Calculated properties

r2SCAN gives the 193Ir Mössbauer spectrum of La2Ni5Ir5 (Pmmm) an average isomer shift relative to Ir metal of 1.43 mm/s.
r2SCAN predicts that the 193Ir Mössbauer spectrum of Ca2MnIr3Ge4 (P-4m2) has an average isomer shift relative to Ir metal of 0.57 mm/s.
r2SCAN predicts that the 193Ir Mössbauer spectrum of Y3Ni2Ir7 (R-3m) has an average isomer shift relative to Ir metal of 1.19 mm/s.
r2SCAN gives the 193Ir Mössbauer spectrum of Sc2MnIr5B2 (P4/mbm) an average isomer shift relative to Ir metal of 0.14 mm/s.
r2SCAN+rVV10 predicts that the 193Ir Mössbauer spectrum of Ba4Ir2CuZn (P-6m2) has an average isomer shift relative to Ir metal of 1.64 mm/s.
r2SCAN gives the 193Ir Mössbauer spectrum of NdIr2Si2 (P4/nmm) an average isomer shift relative to Ir metal of 0.62 mm/s.
r2SCAN gives the 193Ir Mössbauer spectrum of Zr4Ir3 (R-3m) an average isomer shift relative to Ir metal of 1.95 mm/s.
r2SCAN gives the 193Ir Mössbauer spectrum of Ir5AuZn6 (Immm) an average isomer shift relative to Ir metal of -1.28 mm/s.
r2SCAN gives the 193Ir Mössbauer spectrum of Ca2MnIr3Ga4 (P-4m2) an average isomer shift relative to Ir metal of 0.91 mm/s.
r2SCAN predicts that the 193Ir Mössbauer spectrum of VMnIr2 (Pmm2) has an average isomer shift relative to Ir metal of 1.01 mm/s.
r2SCAN gives the 193Ir Mössbauer spectrum of Ti2Ir3Al2 (R-3m) an average isomer shift relative to Ir metal of 1.20 mm/s.
r2SCAN predicts that the 193Ir Mössbauer spectrum of TiIr5 (Cmmm) has an average isomer shift relative to Ir metal of 0.46 mm/s.
r2SCAN predicts that the 193Ir Mössbauer spectrum of Cr5Ir6Si (Immm) has an average isomer shift relative to Ir metal of 0.66 mm/s.